At the r2SCAN, from the optical spectrum level, CaYC4 [I41/amd, no. 141] shows a plasma energy of the free electrons of 3.99 eV.
At the r2SCAN meta-GGA level, Ba2Pt3Sn4Ge [P-4m2, no. 115] shows a volume of 24.8 Å³ per atom.
At the r2SCAN+rVV10 level, Imm2 Cu2GeTe3(010) on I4/mmm Ba3In2O6(001) shows a shortest distance across of 1.94 Å and an interface dipole of 1.21 eV.
At the r2SCAN with HSE06 band edges level, an oxygen monovacancy in BaAl2O(BO3)2 [R32, no. 155] (at (0.03, 0.57, 0.93), Wyckoff 18f, defect E_form minimized over allowed chemical potentials) shows a formation energy with Fermi level at valence band top (charge +2) of -3.11 eV, a formation energy with Fermi level at valence band top (charge +1) of -0.34 eV, a formation energy with Fermi level at valence band top (charge 0) of 2.11 eV, a formation energy with Fermi level at valence band top (charge -1) of 8.16 eV and a formation energy with Fermi level at valence band top (charge -2) of 15.22 eV.
According to r2SCAN meta-GGA, Ca3CuGa3Sn2 [P-62m] has a volume of 22.6 Å³ per atom.
At the r2SCAN meta-GGA level, C15 EuAl2 shows an electrons per atom (filled shells, Eu 5d) of 1.9, a band centre from the Fermi level (filled shells, Eu 5d) of -2.25 eV, an electrons per atom (filled shells, Eu 4f) of 6.8, a band centre from the Fermi level (filled shells, Eu 4f) of -0.42 eV, an electrons per atom (filled shells, Al 3p) of 2.0 and a band centre from the Fermi level (filled shells, Al 3p) of -2.76 eV.
At the HSE06 hybrid DFT level, the (101) surface of Ti5Se4 [I4/m] (6.5 Å film) shows a density of states within about 0.2 eV of the Fermi level of 0.609 states/eV per atom.
According to PET-OMAD-S (machine-learned potential), Sc3MoRu2 [P4/mmm, no. 123] has a lowest optical phonon at the zone centre (negative if imaginary) of 89.82 cm⁻¹.
At the r2SCAN meta-GGA level, LiVRhGa [F-43m] shows an energy above hull of 13 meV/atom, a cohesive energy of 4.12 eV/atom and a density of 7.37 g/cm³.
At the r2SCAN+rVV10 with HSE06 band edges level, an AgIn5Se8(001)/copper zinc germanium selenide (001) junction shows a valence offset (film less substrate) of -1.16 eV and a conduction offset (film less substrate) of -0.778 eV.
According to r2SCAN meta-GGA, TiNb15Co16Ge12Si4 [Pm, no. 6] has a shear modulus of 113 GPa and a Young's modulus of 287 GPa.
According to r2SCAN meta-GGA, hexagonal niobium diboride (600 K) has a cubic forces at classical thermal displacements percent of harmonic of 19, a four phonon percent of heat carrying phonons scattering of 14 and a tunnelling percent of conductivity of 1.
At the r2SCAN meta-GGA level, Zr2Ti3Ge4 [P21/c, no. 14] shows a states at the Fermi level per eV per atom of its element (Zr 4d) of 0.71, a states at the Fermi level per eV per atom of its element (Ti 3d) of 1.13, a states at the Fermi level per eV per atom of its element (Ge 4s) of 0.007 and a states at the Fermi level per eV per atom of its element (Ge 4p) of 0.096.
According to r2SCAN meta-GGA, the (001) surface of strontium selenate (SrSeO4) [P21/c, no. 14] (d_slab = 3.5 Å) has a calculated smallest direct gap of 4.863 eV.
According to r2SCAN meta-GGA, zirconium molybdate (ZrMo2O8) [C2/c, no. 15] has an elastic constant (C44) of 49.5 GPa, an elastic constant (C55) of 48.5 GPa, an elastic constant (C66) of 71.3 GPa, an elastic constant (C15) of 6.8 GPa, an elastic constant (C25) of 19.3 GPa and an elastic constant (C35) of -2.8 GPa.
At the r2SCAN meta-GGA level, Cs2Nb3O5F7 [C2/c, no. 15] shows a mean Bader charge (Cs) of 0.95 e, a mean Bader charge (Nb) of 2.98 e, a mean Bader charge (O) of -1.14 e and a mean Bader charge (F) of -0.73 e.
According to r2SCAN meta-GGA, a nanosheet of HfNAt has an ionization energy of 5.35 eV.
According to r2SCAN meta-GGA, thorium monosilicide (ThSi) [Fm-3m, no. 225] has a magnetic moment of 0.00 μB per atom.
According to DFT-LDA, Bi2STeCl2 [P3m1] has an elastic constant C13 of 18.04 GPa, an elastic constant C33 of 27.53 GPa, an elastic constant C44 of 12.42 GPa and a Poisson's ratio (Hill average) of 0.282.
According to r2SCAN meta-GGA, Ni8Ga [I4/mmm, no. 139] has a states at the Fermi level per eV per atom of its element (Ni 3d) of 0.91, a states at the Fermi level per eV per atom of its element (Ga 4s) of 0.077 and a states at the Fermi level per eV per atom of its element (Ga 4p) of 0.17.
According to r2SCAN meta-GGA, Mg5Ta3N8 [R-3m, no. 166] (remark: metallic, and in good metals electrons carry most of the heat) has a bulk over shear modulus of 1.35, a longitudinal sound speed of 7.36 km/s, a transverse sound speed of 4.49 km/s, a mean sound speed of 4.96 km/s, a Debye temperature of 677 K and a minimum lattice thermal conductivity of 1.9 W/(m K).
According to r2SCAN meta-GGA, La15YIn4 [P4/mmm] has a nearest neighbours (La–La) of 3.54 Å, a nearest neighbours (La–In) of 3.58 Å and a nearest neighbours (La–Y) of 3.62 Å.
According to r2SCAN meta-GGA, Cu3TeS3Cl [R3m, no. 160] has a band centre from the valence band top (filled shells, S 3p) of -4.33 eV, an electrons per atom (filled shells, Cl 3p) of 5.6 and a band centre from the valence band top (filled shells, Cl 3p) of -3.87 eV.
According to r2SCAN meta-GGA, Pd2CuP [Pnma, no. 62] has a volume of 14.0 Å³ per atom.